Computed values

Within DFT (r2SCAN), CdAlBiTe (space group R3m) is found to have a r2SCAN gap without the coupling of 0.46 eV.

Within DFT (r2SCAN), Cr₃PdN (space group P4̄m2) is found to have a magnetic moment of 0.00 μB/atom.